Calculated properties

- LaZrBi (space group P4/nmm): GAM volume of the unit cell 183.0 Å³, number of formula units Z 2, volume per atom 30.50 Å³
- NaLiZn3Te4 (space group P-43m): SevenNet-0 (machine-learned potential) conventional cell volume (9 atoms) 256.3 Å³
- KIrO2 (space group P6_3/mmc): DFT-PBEsol (remark: doubtful: two programs disagree under PBEsol) unit cell volume 101.3 Å³, number of formula units Z 2, volume per atom 12.66 Å³
- NbVC2 (space group R-3m): DFT-r2SCAN cell volume V (hexagonal axes) 121.6 Å³, number of formula units Z 3
- SnSiO4 (space group Cmcm): DFT-PBEsol conventional cell volume (24 atoms) 283.7 Å³
- Ag2CdSnSe4 (space group I-42m): PET-MAD-S 1.6 (machine-learned potential) unit cell volume 448.1 Å³, number of formula units Z 2
- LiUSiO5 (space group Aem2): DFT-r2SCAN unit-cell volume 416.0 Å³, number of formula units Z 4, volume per atom 13.00 Å³
- MgCN2 (space group R-3m): DFT-PBEsol conventional cell volume (hexagonal axes) 130.3 Å³, number of formula units Z 3